* K1 Pt2 Si2 (I4/mmm, No. 139): r2SCAN meta-GGA density 8.45 g/cc, E_compound − E_competing phases 153 meV per atom, atomization energy per atom 4.84 eV atom⁻¹, DOS(EF) 0.41 per eV per atom
* Ba1 Co1 Fe1 Ge2 (P4/nmm, No. 129): r2SCAN meta-GGA magnetic moment per atom 0.00 μB per atom
* CsAu2 (P6/mmm): DFT (PBE) D(E) averaged from about 0.2 eV below to about 0.2 eV above EF 0.211 states/eV per atom
* epsilon-hafnium dihydride: DFT (PBE) D(E) averaged from about 0.2 eV below to about 0.2 eV above EF 0.175 states/eV per atom, VRH shear modulus G 35.25 GPa, isotropic Young's modulus in the Voigt–Reuss–Hill (VRH) scheme 97.97 GPa, C11 244.3 GPa, C12 103.9 GPa, C13 117.5 GPa
* Co1 Ge1 Mg1 (P4/nmm, No. 129): r2SCAN meta-GGA density 5.69 g/cc, E_compound − E_competing phases -1 meV per atom, atomization energy per atom 3.65 eV atom⁻¹, DOS(EF) 0.43 per eV per atom
* osmium (P6₃/mmc, No. 194), at 3 GPa: DFT (PBEsol) volume change -0.680 %
* PbS2O6 (R-3): HSE06 hybrid DFT computed direct band gap 5.58 eV
* satterlyite (Fe₂(PO₄)(OH)): r2SCAN+U volume 10.5 Å³/atom
* aluminum thiophosphate (P-42c, No. 112): the Bethe-Salpeter equation (on r2SCAN's bands) lowest singlet exciton binding energy from the Bethe–Salpeter equation 0.390 eV, first bright exciton energy above S1 271 meV, total oscillator strength f_tot of the first bright exciton 0.13 per nm³, oscillator strength of the first bright exciton along its strongest polarization direction 0.4 per nm³, energy of the lowest singlet exciton relative to the lowest triplet 274.3 meV
* goethite (HFeO₂) (Pnma, No. 62), +1% equibiaxial strain in (010): WC magnetic moment per atom 0.00 μB per atom
* rutile-type ruthenium(IV) oxide, -1% uniaxial strain parallel to [001]: DFT-LDA D(E) averaged from about 0.2 eV below to about 0.2 eV above EF 0.581 states/eV per atom, strain-induced change in total energy 1.405 meV per atom, longitudinal stress in uniaxial tension (+) or compression (−) -4.284 GPa
* Td-tungsten ditelluride, two-dimensional (2D) nanosheet, 1-layer-thick film: r2SCAN+D3(BJ) cleaving energy 0.42 J m-2